Compound, Symmetry, Theory, ρλ product along [001] [10⁻¹⁶ Ω m²], Poisson's ratio (Hill), Longitudinal sound velocity vl (polycrystalline) [km s⁻¹], Polycrystalline transverse sound velocity [km s⁻¹], Elastic-constant Debye temperature TD [K]
Ag2 Au1 Sn1, P-6m2, DFT (PBEsol), 12.22, 0.442, 3.120, 1.008, 128.5